At the r2SCAN level, La4Zn3Sn [R-3m] shows an energy above the convex hull of 53 meV/atom, a cohesive energy of 3.39 eV per atom, a DOS at E<sub>F</sub> of 1.07 per eV per atom, a Sommerfeld constant without mass enhancement of 20.16 mJ/(mol K²), a mass density of 6.49 g/cc and a formation enthalpy with spin-orbit coupling of -0.462 eV per atom.
At the r2SCAN level, Zr2Be2Cd [Cmmm] shows an energy above the convex hull of 12 meV/atom, a cohesive energy of 4.21 eV per atom, a DOS at E<sub>F</sub> of 0.49 per eV per atom, a Sommerfeld constant without mass enhancement of 5.80 mJ/(mol K²) and a mass density of 6.19 g/cc.
According to r2SCAN, ZrZnGa [Pnma, No. 62] has an energy above the convex hull of 0.0 meV/atom, a cohesive energy of 3.89 eV per atom, a DOS at E<sub>F</sub> of 0.31 per eV per atom, a Sommerfeld constant without mass enhancement of 2.22 mJ/(mol K²) and a mass density of 7.36 g/cc.
According to r2SCAN, FeNi<sub>14</sub>Si [P4/mmm, No. 123] has an energy above the convex hull of 31 meV/atom, a cohesive energy of 4.77 eV per atom, a DOS at E<sub>F</sub> of 1.14 per eV per atom, a Sommerfeld constant without mass enhancement of 42.9 mJ/(mol K²) and a mass density of 8.88 g/cc.
According to r²SCAN+U, NiBO<sub>3</sub> [R-3c, No. 167] has an energy above the convex hull of 80 meV/atom, a DOS at E<sub>F</sub> of 0.20 per eV per atom, a Sommerfeld constant without mass enhancement of 2.35 mJ/(mol K²) and a mass density of 4.64 g/cc.
At the r2SCAN level, Mg5Ag2Ga12 [C2/m] shows an energy above the convex hull of 87 meV/atom, a cohesive energy of 2.59 eV per atom, a DOS at E<sub>F</sub> of 0.30 per eV per atom, a Sommerfeld constant without mass enhancement of 13.5 mJ/(mol K²) and a mass density of 5.56 g/cc.
According to r2SCAN, Sc<sub>4</sub>Mg<sub>5</sub>Hf [P4/mmm, No. 123] has an energy above the convex hull of 47 meV/atom, a cohesive energy of 3.09 eV per atom, a DOS at E<sub>F</sub> of 0.91 per eV per atom, a Sommerfeld constant without mass enhancement of 21.5 mJ/(mol K²), a mass density of 3.50 g/cc and a formation enthalpy with spin-orbit coupling of 0.013 eV per atom.
According to r2SCAN, Nb<sub>9</sub>Mo [P2<sub>1</sub>/m, No. 11] has an energy above the convex hull of 5 meV/atom, a cohesive energy of 6.38 eV per atom, a DOS at E<sub>F</sub> of 1.26 per eV per atom, a Sommerfeld constant without mass enhancement of 29.7 mJ/(mol K²) and a mass density of 8.72 g/cc. In the lab, Nb0.9Mo0.1 (alloy, bcc, Im-3m) shows a Sommerfeld coefficient of 5.76 mJ/(mol K²).
At the r2SCAN level, CaIrGa<sub>3</sub>Al [Pmma, No. 51] shows an energy above the convex hull of 103 meV/atom, a cohesive energy of 4.12 eV per atom, a DOS at E<sub>F</sub> of 0.20 per eV per atom, a Sommerfeld constant without mass enhancement of 2.88 mJ/(mol K²), a mass density of 7.06 g/cc and a formation enthalpy with spin-orbit coupling of -0.562 eV per atom.
According to r2SCAN, TcO3 [Pm-3m] has an energy above the convex hull of 14 meV/atom, a cohesive energy of 5.14 eV per atom, a DOS at E<sub>F</sub> of 0.24 per eV per atom, a Sommerfeld constant without mass enhancement of 2.24 mJ/(mol K²) and a mass density of 4.66 g/cc.
According to r2SCAN, Ca5Ni [Pnma] has an energy above the convex hull of 30 meV/atom, a cohesive energy of 2.52 eV per atom, a DOS at E<sub>F</sub> of 0.80 per eV per atom, a Sommerfeld constant without mass enhancement of 11.28 mJ/(mol K²) and a mass density of 2.07 g/cc.
According to r2SCAN, Hf3Fe2In3 [P-62m] has an energy above the convex hull of 83 meV/atom, a cohesive energy of 4.62 eV per atom, a DOS at E<sub>F</sub> of 0.41 per eV per atom, a Sommerfeld constant without mass enhancement of 7.76 mJ/(mol K²), a mass density of 10.84 g/cc and a formation enthalpy with spin-orbit coupling of -0.177 eV per atom.